Formula & Symmetry & Method & Remark & Result \\
\hline
Hg2Zn2(SO4)3 & C2/c & r2SCAN+rVV10 & - & unit cell volume 1075 Å³; number of formula units Z 4 \\
Be$_{3}$Fe & P4/mmm & GGA-PBEsol & not the ground state & cell volume V (4 atoms) 32.97 Å³; volume per atom 8.242 Å³ \\
MgNa$_{2}$Se$_{4}$Sn & I$\bar{4}$ & r2SCAN meta-GGA & - & unit-cell volume 471.0 Å³; number of formula units Z 2 \\
Co$_{3}$Y$_{2}$Zn & R$\bar{3}$m & PET-OMat-S (machine-learned potential) & - & volume of the unit cell (hexagonal axes) 287.9 Å³; number of atoms in the cell 18 \\
BeCd$_{2}$Te$_{3}$ & P3m1 & GGA-PBEsol & - & unit-cell volume (Z = 2) 359.7 Å³ \\
Al$_{2}$Ga$_{6}$S$_{3}$Se$_{5}$ & P3m1 & HSE06+D3 & - & conventional cell volume 382.7 Å³; number of atoms in the cell 16; volume per atom 23.92 Å³ \\
HfSi$_{2}$ & P6$_{2}$22 & GGA-PBEsol & - & cell volume 141.9 Å³; number of atoms in the cell 9; volume per atom 15.77 Å³ \\
Ba$_{2}$IrN$_{2}$ & I4/mmm & r2SCAN meta-GGA & - & unit cell volume (Z = 2) 225.6 Å³ \\
AuYTe2 & R3m & r2SCAN+rVV10 & - & unit cell volume (hexagonal axes, Z = 3) 406.5 Å³ \\
Cd$_{2}$Mg$_{2}$SeTe$_{3}$ & Amm2 & r2SCAN meta-GGA & - & volume of the conventional unit cell 522.6 Å³; number of formula units Z 2 \\
Ge$_{2}$Sc & Fddd & GGA-PBEsol & - & unit cell volume 460.0 Å³; number of formula units Z 8 \\
Mn$_{5}$Ru & P$\bar{6}$2m & r2SCAN meta-GGA & - & cell volume V 65.95 Å³; number of formula units Z 1 \\
As$_{2}$CoO$_{8}$Pb$_{2}$ & C2/m & PBE+U & - & cell volume 434.7 Å³; number of formula units Z 2 \\
OsTa$_{2}$ & P$\bar{3}$m1 & HSE06 hybrid DFT & - & cell volume V (6 atoms) 98.29 Å³; volume per atom 16.38 Å³ \\
zinc-blende SZn & - & WC & - & unit-cell volume 157.9 Å³; number of formula units Z 4 \\
O$_{6}$PbSrTi$_{2}$ & P4mm & r2SCAN meta-GGA & - & unit-cell volume (10 atoms) 121.3 Å³; volume per atom 12.13 Å³ \\
Au$_{2}$PtZn & I$\bar{4}$m2 & GGA-PBEsol & - & unit cell volume 125.1 Å³; number of atoms in the cell 8 \\
O$_{6}$PbSb$_{2}$ & P$\bar{3}$1m & r2SCAN+rVV10 & - & volume of the unit cell 130.7 Å³; number of formula units Z 1 \\
B2 AuZn & Pm$\bar{3}$m & GGA-PBEsol & - & cell volume (Z = 1) 30.63 Å³ \\
Al$_{2}$CdMg$_{2}$S$_{6}$ & C2/m & BEEF-vdW & - & unit cell volume 417.8 Å³; number of atoms in the cell 22; volume per atom 18.99 Å³ \\
BaZnHgAlGe & C2 & PET-OMat-S (machine-learned potential) & - & unit-cell volume 243.1 Å³; number of formula units Z 2 \\
simple cubic Sb & - & GGA-PBE & - & cell volume (1 atom) 30.79 Å³; volume per atom 30.79 Å³ \\
CoPdZn$_{10}$ & C2/m & DFT-LDA & - & unit-cell volume 299.9 Å³; number of atoms in the cell 24 \\
F$_{6}$LiTl$_{3}$ & Fm$\bar{3}$m & HSE06 hybrid DFT & - & unit cell volume 635.2 Å³; number of formula units Z 4 \\
Ruddlesden–Popper KLaO$_{4}$Ti & - & r2SCAN meta-GGA & - & unit cell volume 198.4 Å³; number of formula units Z 2 \\
PbSe & Cmcm & r2SCAN+rVV10 & - & unit cell volume (8 atoms) 227.4 Å³ \\
HgZn3SeTeS2 & Pmm2 & Stillinger-Weber (force field) & - & volume of the unit cell 190.8 Å³; number of formula units Z 1 \\
BCa$_{3}$O$_{3}$Sb & P6$_{3}$/mmc & r2SCAN meta-GGA & - & unit cell volume (Z = 2) 290.6 Å³ \\
URu2Si2 & I4/mmm & r2SCAN+D4 & - & unit cell volume 164.2 Å³; number of atoms in the cell 10 \\
Al$_{5}$Ni$_{3}$Pt$_{2}$ & C2/m & GGA-PBEsol & - & cell volume V 257.0 Å³; number of atoms in the cell 20; volume per atom 12.85 Å³ \\
Ba$_{2}$O$_{6}$RhTa & Fm$\bar{3}$m & PBE0-1/3 & - & volume of the unit cell 522.3 Å³; number of atoms in the cell 40 \\
AgCu$_{2}$Sn & P$\bar{6}$m2 & PET-OMat-S (machine-learned potential) & - & volume of the unit cell (Z = 1) 73.13 Å³ \\